trigonal SnGe7C4 (P3m1, No. 156); HSE06; unit-cell volume: 190.3 Å³; number of formula units Z: 1
1T-HfSe2 (P-3m1); vdW-DF-C09; unit cell volume (Z = 1): 71.92 Å³
LaNiRhAsP (P4/nmm); r²SCAN; unit-cell volume: 168.1 Å³; number of formula units Z: 2
hexagonal KCdPO4 (P6_3, No. 173); r²SCAN; cell volume V: 225.8 Å³; number of atoms in the cell: 14
Ge3SnSe2Te2 (P4mm); PET-OMat-S (machine-learned potential); volume of the unit cell: 216.4 Å³; number of formula units Z: 1
Ba2B2O5 (P21/c); r²SCAN; unit cell volume (36 atoms): 571.0 Å³
triclinic TiHfTaNbO8 (P-1, No. 2); AM05 (remark: doubtful); volume of the conventional unit cell: 139.3 Å³; number of atoms in the cell: 12
SrBiVO5 (P-1); r²SCAN+U; volume of the unit cell (16 atoms): 253.9 Å³; volume per atom: 15.87 Å³
cubic Cs3ScCl6 (Fm-3m, No. 225); r²SCAN; cell volume: 1494 Å³; number of atoms in the cell: 40
orthorhombic Mo16Ni31Os (Fmm2, No. 42); r²SCAN; cell volume: 2327 Å³; number of formula units Z: 4; volume per atom: 12.12 Å³
monoclinic K2BiGaF6 (P2/m, No. 10); r²SCAN; unit cell volume: 373.6 Å³; number of formula units Z: 2; volume per atom: 18.68 Å³
rhombohedral Ba2LaSbO6 (R-3, No. 148); GGA-PBEsol; cell volume (hexagonal axes): 476.9 Å³; number of formula units Z: 3; volume per atom: 15.90 Å³
NiWSe4 (P2/c); BEEF-vdW; volume of the conventional unit cell (12 atoms): 239.5 Å³
delta-Ni2Al3 (P-3m1, No. 164); EAM (force field); unit cell volume: 78.66 Å³; number of formula units Z: 1
CrNb2S6 (C2/m); r²SCAN+rVV10; volume of the unit cell: 356.6 Å³; number of formula units Z: 2; volume per atom: 19.81 Å³
CuMoO3 (P21/m); r²SCAN; unit cell volume: 1068 Å³; number of atoms in the cell: 80; volume per atom: 13.35 Å³
tetragonal Al2TeSe4 (I4/m, No. 87); r²SCAN+D3(BJ); cell volume V: 358.7 Å³; number of formula units Z: 2
Pb2NbTaO6 (P4/mmm); GGA-PBEsol; cell volume: 131.8 Å³; number of formula units Z: 1
Rb3La3PaSe8 (R-3m); r²SCAN+rVV10; unit cell volume (hexagonal axes, 45 atoms): 1591 Å³; volume per atom: 35.36 Å³
monoclinic CuMg4O5 (C2/m, No. 12); r²SCAN+U+rVV10; volume of the conventional unit cell (20 atoms): 185.6 Å³
GeO2 (C2/c); SevenNet-0 (machine-learned potential); unit cell volume (Z = 8): 400.1 Å³
monoclinic Hg3SnPb2As3Sb3 (Cm, No. 8); PET-MAD-S 1.6 (machine-learned potential); unit-cell volume: 779.3 Å³; number of atoms in the cell: 24
CeNCl (P4/nmm); r²SCAN+rVV10; conventional cell volume: 107.0 Å³; number of formula units Z: 2
nevskite (bismuth monoselenide); LDA; conventional cell volume (Z = 6): 337.6 Å³